Calculations on YGeS (I4/mmm) with r²SCAN yield a λ_dip (reflectance) of 480 nm and a reflectivity at the dip wavelength of 31 %. Calculations on TiTa5C6 (C2/m) with r²SCAN yield a λ_dip (reflectance) of 440 nm and a reflectivity at the dip wavelength of 30 %.